ScNb2Si2 (P4/mbm) by r2SCAN => Sc 3d contribution to N(E_F) in states per eV per Sc atom 0.35, Nb 4d contribution to N(E_F) in states per eV per Nb atom 0.69, Si 3p contribution to N(E_F) in states per eV per Si atom 0.060
C6Cr22Mo (Fm-3m) by r2SCAN => Mo 4d contribution to N(E_F) in states per eV per Mo atom 0.93, Cr 3d contribution to N(E_F) in states per eV per Cr atom 0.68, C 2p contribution to N(E_F) in states per eV per C atom 0.083